* BiSnBS4 [P21], at 300 K: r2SCAN+rVV10 lattice thermal conductivity along the a axis 0.63 W m⁻¹ K⁻¹, b-axis lattice thermal conductivity 1.3 W m⁻¹ K⁻¹, κ_lat (c axis) 0.49 W m⁻¹ K⁻¹
* MgRh2IrO6 [R3], at 600 K: DFT-r2SCAN κ_lat 9.2 W m⁻¹ K⁻¹, lattice thermal conductivity without isotope scattering 9.3 W m⁻¹ K⁻¹, polycrystalline lattice thermal conductivity (100 nm grain size) 6.1 W m⁻¹ K⁻¹, lattice thermal diffusivity αL 2.6 mm²/s, CV per unit volume 3.60 MJ/(m³ K), heat-capacity-weighted phonon–phonon linewidth in per cent of frequency 1.6
* BaGeTeO6 [P-31c], at 300 K: DFT-r2SCAN lattice thermal conductivity along the a axis 9.9 W m⁻¹ K⁻¹, b-axis lattice thermal conductivity 9.9 W m⁻¹ K⁻¹, κ_lat (c axis) 4.5 W m⁻¹ K⁻¹
* GaAlO3 [R32], at 600 K: DFT-r2SCAN lattice thermal conductivity along the a axis 6.5 W m⁻¹ K⁻¹, b-axis lattice thermal conductivity 6.5 W m⁻¹ K⁻¹, κ_lat (c axis) 7.4 W m⁻¹ K⁻¹